First-principles data

r2SCAN gives GaTi2ScC (P4/mmm, no. 123) an interband ε2 (3 eV) of 18 and an interband ε2 (5 eV) of 11.
r2SCAN gives Rb2Cs2TeSSe4 (Cm, no. 8) a volume of 37.6 Å³/atom.
PBEsol predicts that Ca3Sr2Rb (P4/mmm, no. 123) has a bulk modulus of 11 GPa.
r2SCAN predicts that NaCaSb (F-43m) has an energy of formation of -0.95 eV/atom.